* ErLuCl6 in R-3, (01-12) surface: the study of adsorption in HSE06+D4 (starting from r²SCAN+rVV10's structures) adsorption energy of CO by HSE06+D4 -0.67 eV